We ran HSE06 with spin–orbit coupling on conduction electrons in C6H4Cu2N4S2 [P2_1/c, #14] and found that its thermopower at 300 K for a doping level of 1e+18 cm⁻³ is -722 uV/K, its thermopower at 300 K for a doping level of 1e+19 cm⁻³ is -524 uV/K, its thermopower at 300 K for a doping level of 1e+20 cm⁻³ is -325 uV/K and its thermopower at 300 K for a doping level of 1e+21 cm⁻³ is -125 uV/K.